DFT results

Compound & Symmetry & Method & Remark & Result \\
\hline
CaIn2Sn & P4/mmm & DFT (r2SCAN) & - & second-order elastic constant C11 66.2 GPa; second-order elastic constant C12 36.7 GPa; second-order elastic constant C13 33.9 GPa; second-order elastic constant C33 64.3 GPa; second-order elastic constant C44 16.4 GPa; second-order elastic constant C66 23.0 GPa \\
Na3CoO3 & P-1 & r2SCAN+U & - & second-order elastic constant C44 31.8 GPa; second-order elastic constant C55 30.9 GPa; second-order elastic constant C66 25.8 GPa; second-order elastic constant C14 1.4 GPa; second-order elastic constant C15 -3.4 GPa; second-order elastic constant C16 2.6 GPa \\
GaAlTe2 & Pnma & r2SCAN+rVV10 & - & second-order elastic constant C11 56.7 GPa; second-order elastic constant C12 15.1 GPa; second-order elastic constant C13 8.2 GPa; second-order elastic constant C22 71.3 GPa; second-order elastic constant C23 22.9 GPa; second-order elastic constant C33 44.9 GPa \\
Zr2ZnAs & P2_1/m & DFT (r2SCAN) & - & second-order elastic constant C46 -27.3 GPa \\
TlCuSe & P4/nmm & r2SCAN+rVV10 & - & second-order elastic constant C11 61.3 GPa; second-order elastic constant C12 14.4 GPa; second-order elastic constant C13 32.2 GPa; second-order elastic constant C33 39.3 GPa; second-order elastic constant C44 3.3 GPa; second-order elastic constant C66 13.7 GPa \\
SrCuAlTe3 & P21/m & r2SCAN+rVV10 & - & second-order elastic constant C11 54.0 GPa; second-order elastic constant C12 25.7 GPa; second-order elastic constant C13 35.4 GPa; second-order elastic constant C22 92.8 GPa; second-order elastic constant C23 28.9 GPa; second-order elastic constant C33 86.6 GPa \\
CaAg10Al2 & Fmmm & DFT (r2SCAN) & - & second-order elastic constant C11 139 GPa; second-order elastic constant C12 65.8 GPa; second-order elastic constant C13 60.6 GPa; second-order elastic constant C22 127 GPa; second-order elastic constant C23 86.1 GPa; second-order elastic constant C33 118 GPa \\
SrZn3Sb3 & R-3 & r2SCAN+rVV10 & - & second-order elastic constant C11 67.5 GPa; second-order elastic constant C12 31.8 GPa; second-order elastic constant C13 24.9 GPa; second-order elastic constant C33 48.7 GPa; second-order elastic constant C44 12.8 GPa; second-order elastic constant C14 0.9 GPa \\
MoOF2 & Immm & r2SCAN+U+rVV10 & - & second-order elastic constant C11 236 GPa; second-order elastic constant C12 16.3 GPa; second-order elastic constant C13 23.4 GPa; second-order elastic constant C22 658 GPa; second-order elastic constant C23 0.0 GPa; second-order elastic constant C33 52.5 GPa \\
W2OF8 & P1 & r2SCAN+U+rVV10 & - & second-order elastic constant C24 -1.3 GPa; second-order elastic constant C25 2.9 GPa; second-order elastic constant C26 3.4 GPa; second-order elastic constant C34 11.5 GPa; second-order elastic constant C35 25.2 GPa; second-order elastic constant C36 1.9 GPa \\
HfSeS & P2_1/m & r2SCAN+rVV10 & - & second-order elastic constant C44 10.2 GPa; second-order elastic constant C55 9.9 GPa; second-order elastic constant C66 55.1 GPa; second-order elastic constant C15 2.7 GPa; second-order elastic constant C25 -2.6 GPa; second-order elastic constant C35 0.9 GPa \\
C14H14N4O4Zn & Cc & r2SCAN+rVV10 & - & second-order elastic constant C46 1.3 GPa \\
CaMn2P2 & I4/mmm & DFT (r2SCAN) & elastically unstable & second-order elastic constant C11 135 GPa; second-order elastic constant C12 28.2 GPa; second-order elastic constant C13 27.8 GPa; second-order elastic constant C33 69.6 GPa; second-order elastic constant C44 -1.4 GPa; second-order elastic constant C66 42.9 GPa \\
Ca3Au2 & R-3 & DFT (r2SCAN) & - & second-order elastic constant C11 63.0 GPa; second-order elastic constant C12 28.7 GPa; second-order elastic constant C13 30.1 GPa; second-order elastic constant C33 69.9 GPa; second-order elastic constant C44 14.3 GPa; second-order elastic constant C14 -2.4 GPa \\
Sr3Ir2As4 & C2/m & DFT (r2SCAN) & - & second-order elastic constant C11 64.8 GPa; second-order elastic constant C12 44.9 GPa; second-order elastic constant C13 32.2 GPa; second-order elastic constant C22 140 GPa; second-order elastic constant C23 12.7 GPa; second-order elastic constant C33 97.8 GPa \\
SrScO(BO3) & Pnma & DFT (r2SCAN) & - & second-order elastic constant C44 18.2 GPa; second-order elastic constant C55 78.4 GPa; second-order elastic constant C66 30.3 GPa \\
K4Ni(N3)6·2H2O & P-1 & DFT (r2SCAN) & - & second-order elastic constant C11 33.8 GPa; second-order elastic constant C12 20.0 GPa; second-order elastic constant C13 12.4 GPa; second-order elastic constant C22 57.9 GPa; second-order elastic constant C23 17.7 GPa; second-order elastic constant C33 34.5 GPa \\
Sr2GeSe4 & P2_1 & r2SCAN+rVV10 and r2SCAN & - & second-order elastic constant C11 62.8 GPa; second-order elastic constant C12 20.1 GPa; second-order elastic constant C13 23.7 GPa; second-order elastic constant C22 51.6 GPa; second-order elastic constant C23 18.3 GPa; second-order elastic constant C33 64.3 GPa \\
La8O8Te3Se & P4/mmm & DFT (r2SCAN) & - & second-order elastic constant C11 158 GPa; second-order elastic constant C12 38.2 GPa; second-order elastic constant C13 39.8 GPa; second-order elastic constant C33 109 GPa; second-order elastic constant C44 8.1 GPa; second-order elastic constant C66 51.8 GPa \\
Hf5Ge3 & P6_3/mcm & DFT (r2SCAN) & - & second-order elastic constant C11 268 GPa; second-order elastic constant C12 112 GPa; second-order elastic constant C13 58.9 GPa; second-order elastic constant C33 276 GPa; second-order elastic constant C44 72.1 GPa \\
CaMg2Au2Al2 & R-3m & DFT (r2SCAN) & - & second-order elastic constant C11 157 GPa; second-order elastic constant C12 52.6 GPa; second-order elastic constant C13 40.5 GPa; second-order elastic constant C33 61.1 GPa; second-order elastic constant C44 32.7 GPa; second-order elastic constant C14 -1.7 GPa \\
ZrVPt6 & P4/mmm & DFT (r2SCAN) & - & second-order elastic constant C11 346 GPa; second-order elastic constant C12 194 GPa; second-order elastic constant C13 191 GPa; second-order elastic constant C33 349 GPa; second-order elastic constant C44 131 GPa; second-order elastic constant C66 137 GPa \\
Cs2RhF6 & I4/mmm & DFT (r2SCAN) & - & second-order elastic constant C11 27.6 GPa; second-order elastic constant C12 13.1 GPa; second-order elastic constant C13 12.7 GPa; second-order elastic constant C33 26.8 GPa; second-order elastic constant C44 7.1 GPa; second-order elastic constant C66 6.5 GPa \\
SrFe4O8 & P-1 & r2SCAN+U & - & second-order elastic constant C44 24.1 GPa; second-order elastic constant C55 20.3 GPa; second-order elastic constant C66 75.7 GPa; second-order elastic constant C14 -4.1 GPa; second-order elastic constant C15 0.1 GPa; second-order elastic constant C16 4.4 GPa \\
CaZrGeO5 & P-1 & DFT (r2SCAN) & - & second-order elastic constant C11 197 GPa; second-order elastic constant C12 84.1 GPa; second-order elastic constant C13 73.8 GPa; second-order elastic constant C22 211 GPa; second-order elastic constant C23 72.6 GPa; second-order elastic constant C33 186 GPa \\
IrZn5 & Cmmm & DFT (r2SCAN) & - & second-order elastic constant C11 187 GPa; second-order elastic constant C12 98.1 GPa; second-order elastic constant C13 117 GPa; second-order elastic constant C22 169 GPa; second-order elastic constant C23 122 GPa; second-order elastic constant C33 165 GPa \\
CrN & I4/m & DFT (r2SCAN) & - & second-order elastic constant C11 162 GPa; second-order elastic constant C12 70.6 GPa; second-order elastic constant C13 54.5 GPa; second-order elastic constant C33 120 GPa; second-order elastic constant C44 54.0 GPa; second-order elastic constant C66 10.3 GPa \\
ScIrZn2 & Pmmn & DFT (r2SCAN) & - & second-order elastic constant C44 39.6 GPa; second-order elastic constant C55 25.7 GPa; second-order elastic constant C66 29.2 GPa \\
BiInO4 & P2/c & DFT (r2SCAN) & - & second-order elastic constant C44 51.1 GPa; second-order elastic constant C55 69.7 GPa; second-order elastic constant C66 82.6 GPa; second-order elastic constant C15 3.9 GPa; second-order elastic constant C25 -1.2 GPa; second-order elastic constant C35 13.2 GPa \\
Sc2CoRu3 & R-3m & DFT (r2SCAN) & - & second-order elastic constant C11 271 GPa; second-order elastic constant C12 184 GPa; second-order elastic constant C13 113 GPa; second-order elastic constant C33 292 GPa; second-order elastic constant C44 56.2 GPa; second-order elastic constant C14 17.4 GPa \\
PdSiSe3 & C2/m & r2SCAN+rVV10 & - & second-order elastic constant C46 3.0 GPa \\
Ta2CrPt9 & P4/mmm & DFT (r2SCAN) & - & second-order elastic constant C11 367 GPa; second-order elastic constant C12 202 GPa; second-order elastic constant C13 200 GPa; second-order elastic constant C33 355 GPa; second-order elastic constant C44 131 GPa; second-order elastic constant C66 138 GPa \\